* Sc₁₂Ni₆P [Im3̄]: r2SCAN meta-GGA Fermi-level DOS projected onto Sc 3d orbitals (per eV per Sc atom) 0.97, Fermi-level DOS projected onto Ni 3d orbitals (per eV per Ni atom) 0.34, Fermi-level DOS projected onto P 3p orbitals (per eV per P atom) 0.11
* CoPt₉Sn₂ [P4/mmm]: r2SCAN meta-GGA computed E_g (with SOC) 0.00 eV